Calculated properties

r²SCAN+rVV10 predicts that Sn2TaSe6 [C2/m] has a permittivity at 633 nm (ε1) of 5.5 and a permittivity at 633 nm (ε2) of 11.